Computed values

vdW-DF-C09 gives Ti6FeRuRh4 in I4/mmm an average DOS within approximately ±0.4 eV of the Fermi level of 0.944 states/eV per atom. r²SCAN predicts that PrVO4 in I41/amd has a vanadium electric field gradient (Vzz) of -4.15 ×10²¹ V/m², an asymmetry parameter of the electric field gradient at V of 0.00, an absolute value of the nuclear quadrupole coupling constant of vanadium of 5.22 MHz, a highest NQR transition frequency for V of 1.12 MHz, an oxygen electric field gradient (Vzz) of 1.98 ×10²¹ V/m² and an asymmetry parameter of the electric field gradient at O of 0.54. r2SCAN+rVV10 predicts that SrZn3As3 in P63/m has a D(EF) of 0.37 per eV per atom. HSE06 predicts that Rb2NaCu2Cl6 in C2/m has a calculated minimum direct energy gap of 0.40 eV.